Calculated properties

compound & space group & method & electronic density of states at the Fermi level N(EF) [per eV per atom] \\
\hline
cubic HfNb2Ir & F-43m, no. 216 & r²SCAN & 0.78 \\